Calculated properties

1. cubic Cs₂TiI₆: r2SCAN+rVV10 E_hull 0.0 meV/atom, energy of cohesion 3.02 eV atom⁻¹, crystal density 4.79 g/cc, formation energy E_f calculated with spin–orbit coupling (SOC) -1.318 eV atom⁻¹
2. CsTiCl₅ [Imm2]: r2SCAN+rVV10 E_hull 103 meV/atom, energy of cohesion 3.76 eV atom⁻¹, crystal density 2.31 g/cc
3. Ba₃AgUS₆ [R3̄c]: r2SCAN+rVV10 E_hull 0.0 meV/atom, energy of cohesion 5.07 eV atom⁻¹, crystal density 5.28 g/cc, formation energy E_f calculated with spin–orbit coupling (SOC) -1.956 eV atom⁻¹
4. Na₂SnF₆ [P4₂/mnm]: DFT-r2SCAN E_hull 0.0 meV/atom, energy of cohesion 4.13 eV atom⁻¹, crystal density 3.61 g/cc, formation energy E_f calculated with spin–orbit coupling (SOC) -2.936 eV atom⁻¹; vs measured: Na2SnF6 (tetragonal): density = 3.64 g/cm³
5. BaCuTiSe₃ [Cmcm]: DFT-r2SCAN E_hull 49 meV/atom, energy of cohesion 4.46 eV atom⁻¹, crystal density 5.77 g/cc
6. K₂AgClF₆ [P1̄]: DFT-r2SCAN E_hull 24 meV/atom, energy of cohesion 2.97 eV atom⁻¹, crystal density 2.87 g/cc
7. CaNb₃O₆ [Immm]: DFT-r2SCAN E_hull 12 meV/atom, energy of cohesion 6.72 eV atom⁻¹, crystal density 5.65 g/cc
8. monoclinic Ba₂BiTaO₆: DFT-r2SCAN E_hull 10 meV/atom, energy of cohesion 5.91 eV atom⁻¹, crystal density 8.01 g/cc, formation energy E_f calculated with spin–orbit coupling (SOC) -2.717 eV atom⁻¹
9. Ba2CeF8 [C2/m]: DFT-r2SCAN E_hull 22 meV/atom, energy of cohesion 5.50 eV atom⁻¹, crystal density 5.48 g/cc
10. NH₄MnPO₄·H₂O [Pnma]: r2SCAN+U+rVV10 E_hull 0.0 meV/atom, crystal density 2.55 g/cc; vs measured: NH4MnPO4(H2O) (orthorhombic, Pmn21): density = 2.49 g/cm³
11. Ce₂SiO₄Se [Pbcm]: r2SCAN+U E_hull 0.0 meV/atom, crystal density 5.90 g/cc; vs measured: density = 6.01 g/cm³ (orthorhombic, single crystal, 153 K, X-ray)
12. Sr₂ZnBi₂ [Cmc2₁]: r2SCAN+rVV10 E_hull 20 meV/atom, energy of cohesion 2.97 eV atom⁻¹, crystal density 6.57 g/cc, formation energy E_f calculated with spin–orbit coupling (SOC) -0.823 eV atom⁻¹